{"formula": "intermetallic Ca3Ni2", "sg": "R-3", "xc": "r2SCAN meta-GGA", "interband ε2 (0.5 eV)": 61, "interband ε2 (0.75 eV)": 44, "interband ε2 (1 eV)": 31, "interband ε2 (1.25 eV)": 25, "interband ε2 (1.5 eV)": 19, "interband ε2 (2 eV)": 14}
{"formula": "intermetallic LaNi2Al3", "sg": "P6/mmm", "xc": "r2SCAN meta-GGA", "density of states within about 0.4 eV of the Fermi level [states/eV per atom]": 0.626}
{"formula": "intermetallic SrCu2Al3", "sg": "P6/mmm", "xc": "r2SCAN meta-GGA", "formation energy [eV per atom]": -0.32}
{"formula": "Zn6S5Se", "sg": "C222", "xc": "MS-B86bl", "theoretical widest gap near the Fermi level [eV]": 2.287, "theoretical gap between filled and empty levels [eV]": 2.287}
{"formula": "tantalum cobalt boride TaCo2B3", "sg": "Pnma", "xc": "r2SCAN meta-GGA", "mean ε2 of the transitions between bands from 800 to 2500 nm": 47.0, "mean absorption of a small sphere in water from 700 to 1350 nm [μm² per μm³]": 4.3, "mean absorption of a small sphere in water from 400 to 700 nm [μm² per μm³]": 13.6}
{"formula": "MoP", "sg": "P-6m2", "case": "+1.5% shear strain between [11-20] and [1-100]", "xc": "GGA-PBEsol", "lowest optical phonon at the zone centre (negative if imaginary) [cm⁻¹]": 410.0, "electron-phonon coupling constant λ": 0.269, "electrons' mean free path at 300 K [nm]": 11.18}
{"formula": "Sc3Sb2S", "sg": "P-3m1", "case": "121Sb nuclear gamma resonance (NGR) spectrum", "xc": "r2SCAN meta-GGA", "isomer shift against InSb (Sb) [mm/s]": 1.38, "quadrupole coupling (Sb) [mm/s]": 0.39, "field gradient Vzz (Sb) [×10²¹ V/m²]": -0.89, "field gradient's asymmetry (Sb)": 0.00}
{"formula": "Ba2Bi2Si4O13", "sg": "C2/c", "xc": "r2SCAN meta-GGA", "bulk over shear modulus": 1.91, "longitudinal sound speed [km/s]": 4.52, "transverse sound speed [km/s]": 2.51, "mean sound speed [km/s]": 2.80, "Debye temperature [K]": 342, "minimum lattice thermal conductivity [W/(m K)]": 0.90}
{"formula": "Na4Ga3Ge3O12Cl sodalite", "xc": "r2SCAN meta-GGA", "largest Pockels coefficient [pm/V]": 1.39, "largest n3r [pm/V]": 5.52, "largest n3r over the permittivity along the field [pm/V]": 1.00, "refractive index": 1.582}
{"formula": "intermetallic CaLaRh2Sn4", "sg": "P-1", "xc": "r2SCAN+D3(BJ)", "density of states within about 0.4 eV of the Fermi level [states/eV per atom]": 0.384}
{"formula": "copper cobalt rhodium oxide Cu3CoRh2O6", "sg": "P-3m1", "case": "temperature: 300", "xc": "HSE06 hybrid DFT", "lattice thermal conductivity in its best direction at 300 K by the Boltzmann equation in HSE06 [W/(m K)]": 97.86, "mean lattice thermal conductivity with one isotope of each element at 300 K by the Boltzmann equation in HSE06 [W/(m K)]": 89.83, "share of the heat-carrying phonons' scattering that is by four-phonon collisions at 300 K by the Boltzmann equation in HSE06 [%]": 7.8, "free path beyond which half of the heat is carried at 300 K by the Boltzmann equation in HSE06 [nm]": 145.7, "lattice thermal conductivity along a at 300 K by the Boltzmann equation in HSE06 [W/(m K)]": 97.86, "lattice thermal conductivity along b at 300 K by the Boltzmann equation in HSE06 [W/(m K)]": 97.86}
{"formula": "chalcopyrite Ga0.5Al0.5P", "case": "Ga monovacancy", "xc": "r2SCAN with HSE06 band edges", "remark": "further charges may be stable", "emission width at 300 K (hole capture at charge 0) [eV]": 0.36}